DFT results

Task: estimate the r2SCAN result for Nb₂WMo₂ (Cmcm, no. 63).
Answer: calculated band gap 0.00 eV